Calculated properties

MgCoZn12 (C2/m) by DFT-r2SCAN (remark: metallic, and in good metals electrons carry most of the heat) => bulk over shear modulus 2.27, longitudinal sound speed 4.51 km/s, transverse sound speed 2.37 km/s, mean sound speed 2.65 km/s, Debye temperature 326 K, minimum lattice thermal conductivity 0.88 W/(m K)
Hf2Cu on GaN(0001) by DFT-r2SCAN => interface energy -1.25 J/m²
Zn2VO9P2 (I4cm), V 2p3/2 by r2SCAN+U => binding energy from the valence band top 517.19 eV
CuIrRhTa (F-43m) by DFT-r2SCAN => shear modulus 68.9 GPa, Young's modulus 190 GPa, Poisson ratio 0.38, density 15.6 g/cm³, hydrostatic bulk modulus 266 GPa, universal anisotropy index 6.0
GaAuPdBa (R3m), at the lattice parameters of BaPdCuGa by DFT-r2SCAN => elastic constant C13 53.05 GPa, elastic constant C33 96.11 GPa, elastic constant C44 19.09 GPa, Poisson's ratio (Hill average) 0.353, longitudinal speed of sound in a polycrystal 3.450 km/s, transverse speed of sound in a polycrystal 1.643 km/s
Ti5AlGe3 (P63/mcm) by DFT-r2SCAN => states at the Fermi level 0.66 per eV per atom
Ti3Pd5 on F-terminated diamond(110) by DFT-r2SCAN => interface energy -3.16 J/m²
RhDy2Si3 (P63/mmc) by DFT-r2SCAN => field gradient Vzz (Rh) 10.7 ×10²¹ V/m², field gradient's asymmetry (Rh) 0.00, field gradient Vzz (Si) -1.94 ×10²¹ V/m², field gradient's asymmetry (Si) 0.40